B4MgOs3 (Cmcm) | r2SCAN + SOC (remark: The undoped crystal's own electrons and holes change the coefficient by 10 μV/K or more up to 10²¹ per cm³ at 300 K, up to 10²¹ at 600 K and up to 10²¹ at 900 K, and the second set's often at heavier doping and lower temperature too. Those values, of which some even have their sign reversed, hang on the overlap, and on giving electrons and holes the same relaxation time. r2SCAN can close a real gap. HSE06 gives these bands no gap) | intrinsic a-axis thermopower at 300 K -3 uV/K | intrinsic a-axis thermopower at 600 K -6 uV/K | intrinsic a-axis thermopower at 900 K -9 uV/K | Sb (undoped, 300 K) 13 uV/K | Sb (undoped, 600 K) 20 uV/K
Hg2Se3Zn (Cc) | r2SCAN + SOC (remark: The undoped crystal's own electrons and holes change the coefficient by 10 μV/K or more up to 10¹⁹ per cm³ at 300 K, up to 10²⁰ at 600 K and up to 10²⁰ at 900 K, and the second set's often at heavier doping and lower temperature too. Those values, of which some even have their sign reversed, hang on the gap, and on giving electrons and holes the same relaxation time. r2SCAN usually makes a gap too narrow. HSE06 gives these bands a gap of 0.47 eV) | Seebeck coefficient S of the undoped material at 300 K -73 uV/K | Seebeck coefficient S of the undoped material at 600 K -75 uV/K | Seebeck coefficient S of the undoped material at 900 K -71 uV/K
AsCaNSr2 (Imma) | r2SCAN + SOC (remark: The undoped crystal's own electrons and holes change the coefficient by 10 μV/K or more up to 10¹⁸ per cm³ at 900 K, and the second set's often at heavier doping and lower temperature too. Those values hang on the gap, and on giving electrons and holes the same relaxation time. r2SCAN usually makes a gap too narrow. HSE06 gives these bands a gap of 1.09 eV) | intrinsic a-axis thermopower at 600 K -142 uV/K | intrinsic a-axis thermopower at 900 K -126 uV/K | Sb (undoped, 600 K) -192 uV/K | Sb (undoped, 900 K) -189 uV/K | intrinsic Seebeck coefficient along the c axis at 600 K -314 uV/K | intrinsic Seebeck coefficient along the c axis at 900 K -171 uV/K
hexagonal thulium trihydride (P-3c1) | r2SCAN + SOC (remark: The undoped crystal's own electrons and holes change the coefficient by 10 μV/K or more up to 10¹⁹ per cm³ at 300 K, up to 10²⁰ at 600 K and up to 10²⁰ at 900 K, and the second set's often at heavier doping and lower temperature too. Those values hang on the gap, and on giving electrons and holes the same relaxation time. r2SCAN can close a real gap. In the DFT code and without spin-orbit coupling, HSE06 gives these bands a gap of 0.12 eV) | Seebeck coefficient S of the undoped material at 300 K 4 uV/K | Seebeck coefficient S of the undoped material at 600 K 7 uV/K | Seebeck coefficient S of the undoped material at 900 K 9 uV/K
BeCu2SiTe4 (I-42m) | r2SCAN + SOC (remark: The undoped crystal's own electrons and holes change the coefficient by 10 μV/K or more up to 10¹⁸ per cm³ at 300 K, up to 10¹⁹ at 600 K and up to 10²⁰ at 900 K, and the second set's often at heavier doping and lower temperature too. Those values, of which some even have their sign reversed, hang on the gap, and on giving electrons and holes the same relaxation time. r2SCAN usually makes a gap too narrow. HSE06 gives these bands a gap of 0.64 eV) | intrinsic a-axis thermopower at 300 K -66 uV/K | intrinsic a-axis thermopower at 600 K -75 uV/K | intrinsic a-axis thermopower at 900 K -61 uV/K | intrinsic Seebeck coefficient along the c axis at 300 K 8 uV/K | intrinsic Seebeck coefficient along the c axis at 600 K 58 uV/K | intrinsic Seebeck coefficient along the c axis at 900 K 110 uV/K
InS3Sb (Pnma) | r2SCAN + SOC | intrinsic a-axis thermopower at 900 K -526 uV/K | Sb (undoped, 900 K) -719 uV/K